Computed values

Within HSE06 on a learned potential's paths, Al migration by the interstitial mechanism in Ga7AlP8 in F-43m (charge: 3, path: the easiest) is found to have an E<sub>mig</sub> of 1.25 eV. H migration by the interstitial mechanism in HfZrO4 (ordered ferroelectric, charge -1) was studied in HSE06 (remark: this method missed its lab check), where its migration energy barrier in the [0 0 1] direction equals 0.81 eV. The P–vacancy pair moving on the Si sublattice in 3C-SiC (neutral charge state, unpaired electrons: 1) was studied in RPA+ on r2SCAN's orbitals (remark: The program warned of lost_moment; this method missed its lab check), where its ΔE<sub>m</sub> for three-dimensional migration equals 5.12 eV. Within CCSD(T) embedded in RPA+, migration of the Hf interstitial in zinc-blende BN (2+ charge state) (remark: this method missed its lab check) is found to have a ΔE<sub>m</sub> for three-dimensional migration of 3.81 eV. Migration of the Ar interstitial in diamond-cubic Ge (neutral charge state) was studied in RPA+ on HSE06's orbitals (remark: The program warned of gap_may_close), where its ΔE<sub>m</sub> for three-dimensional migration equals 1.31 eV. Within HSE06, migration of the Cl interstitial in rock-salt MgO (1+ charge state) (remark: this method missed its lab check) is found to have a ΔE<sub>m</sub> for three-dimensional migration of 2.22 eV. Within r2SCAN, S migration by the interstitial mechanism in HfO2 (polar orthorhombic, charge -2) (remark: this method missed its lab check) is found to have a migration energy barrier in the [0 0 1] direction of 1.16 eV. Within HSE06, the Y–vacancy pair moving on the In sublattice in zinc-blende InP (3- charge state) is found to have a ΔE<sub>m</sub> for 3D migration of 1.83 eV and a highest transition-state energy among solute hops of 0.39 eV.